Calculated properties

r2SCAN gives Ag8Au4Bi in Pmm2 an electrons per atom (filled shells, Bi 6p) of 3.4 and a band centre from the Fermi level (filled shells, Bi 6p) of -3.18 eV. r2SCAN predicts that Fe2SBr2 in Fmm2, orthorhombic has a largest atomic moment of 3.34 μB, a magnetisation of 0.00 T and a lead of parallel spins over the best other order of -105 meV per magnetic atom. r²SCAN+rVV10 with HSE06 band edges predicts that interstitial H in MgCd4Te5 in R3m (in the growth that favours it most) has a formation energy with Fermi level at valence band top (charge +1) of 1.03 eV and a formation energy with Fermi level at valence band top (charge -1) of 2.90 eV. r2SCAN predicts that Ba2Ir3O10(001) in C2/m, monoclinic (a half layer of O termination above IrO2) has a moment within spheres of topmost atoms (Ir) of 0.27 μB and a moment within spheres of topmost atoms (O) of 0.19 μB. r2SCAN predicts that Sc2Rh3Sn in P-3m1, trigonal has a field gradient Vzz (Sc) of 0.67 ×10²¹ V/m², a field gradient's asymmetry (Sc) of 0.00, a quadrupole coupling size (Sc) of 3.56 MHz, a highest NQR line (Sc) of 0.763 MHz, a field gradient Vzz (Sn) of -4.75 ×10²¹ V/m² and a field gradient's asymmetry (Sn) of 0.00. HSEsol gives TaNbWMo3(001) in P21/m, monoclinic (8.5 Å film) (remark: doubtful: it includes the strain energy of another functional's geometry) a surface energy of 3.88 J/m². r2SCAN predicts that LaYMg2 in P4/mmm, tetragonal has a states at the Fermi level per eV per atom of its element (La 5d) of 1.70, a states at the Fermi level per eV per atom of its element (La 4f) of 0.15 and a states at the Fermi level per eV per atom of its element (Y 4d) of 1.47. r²SCAN + spin-orbit coupling predicts that electrons in Ge3SiO8 in P3221 has a Seebeck coefficient at 600 K (doping 1e+18 per cm³) of -485 μV/K, a Seebeck coefficient at 600 K (doping 1e+19 per cm³) of -290 μV/K and a Seebeck coefficient at 600 K (doping 1e+20 per cm³) of -119 μV/K. r2SCAN predicts that K2PbHgF6 in P4mm, tetragonal has a field gradient Vzz (K) of 1.39 ×10²¹ V/m², a field gradient's asymmetry (K) of 0.28, a quadrupole coupling size (K) of 2.03 MHz, a highest NQR line (K) of 1.03 MHz, a field gradient Vzz (Pb) of -16.9 ×10²¹ V/m² and a field gradient's asymmetry (Pb) of 0.00. r²SCAN + spin-orbit coupling predicts that CaAlSiH in P3m1, trigonal (remark: The undoped crystal's own electrons and holes change the coefficient by 10 μV/K or more up to 10¹⁸ per cm³ at 600 K and up to 10¹⁹ at 900 K, and the second set's often at heavier doping and lower temperature too. Those values, of which some even have their sign reversed, hang on the gap, and on giving electrons and holes the same relaxation time. r2SCAN usually makes a gap too narrow. HSE06 gives these bands a gap of 0.89 eV) has a undoped Seebeck coefficient (600 K) of -186 μV/K and a undoped Seebeck coefficient (900 K) of -160 μV/K. r²SCAN+rVV10 predicts that CaZnSb2 in I4/mmm, tetragonal has a theoretical band gap of 0.00 eV. r²SCAN+rVV10 gives SnGe2Te3 in P-3m1, trigonal a field gradient Vzz (Sn) of -0.85 ×10²¹ V/m², a field gradient's asymmetry (Sn) of 0.00, a field gradient Vzz (Ge) of -0.56 ×10²¹ V/m², a field gradient's asymmetry (Ge) of 0.00, a quadrupole coupling size (Ge) of 2.64 MHz and a highest NQR line (Ge) of 0.439 MHz.